At the r2SCAN level, Y3Co4 in Immm shows a Drude plasma frequency of 1.11 eV, a root-mean-square Fermi velocity of 2.20 ×10⁵ m/s, a ρ0λ product of 102 ×10⁻¹⁶ Ω m², a minimum plasma frequency of 0.71 eV, a plasma frequency along the direction where it is highest of 1.57 eV and a resistivity–mean free path product along the best axis of 54.4 ×10⁻¹⁶ Ω m².

At the r2SCAN + spin-orbit coupling level, electrons in In2S5 in Cc shows a highest power factor normalised by the relaxation time at 300 K of 2.3 ×10¹⁰ W/(m K² s), a highest power factor normalised by the relaxation time at 600 K of 6.1 ×10¹⁰ W/(m K² s) and a highest power factor normalised by the relaxation time at 900 K of 11 ×10¹⁰ W/(m K² s).

According to r2SCAN, UPtGe in Pnma has a 4s orbital population per Ge atom (occupied states) of 1.3, an occupied Ge 4s band center relative to the Fermi level of -9.13 eV, a 4p orbital population per Ge atom (occupied states) of 2.8 and an occupied Ge 4p band center relative to the Fermi level of -3.31 eV.

According to r2SCAN, ZrIn2Sb in P4mm has a ΔHf of -0.32 eV per atom.

According to r2SCAN, Ca2Y3Pt4 in P21/c has a DOS(EF) (with SOC) of 0.54 per eV per atom and a cohesive energy per atom with spin-orbit coupling (SOC) of 5.22 eV per atom.

At the r2SCAN level, Nb4Co5As5 in I-4 shows an E above hull of 0.0 meV/atom, a cohesive energy per atom of 5.05 eV per atom and a density ρ of 7.79 g/cm³.

At the PBEsol level, Sc4BSb2 in I4/mmm (under biaxial strain of -3% in the (100) plane) shows a N(E) within ~0.2 eV of EF of 0.638 states/eV per atom, a strain energy of 26.95 meV/atom and a ⟨σ∥⟩ (tension positive) of -7.195 GPa.

According to r2SCAN+rVV10, a-SiLaZrOxNy (Si:La:Zr = 52:29:19, O:N = 65:35) (remark: a learned potential made the glass) has a density ρ of 4.60 g/cm³.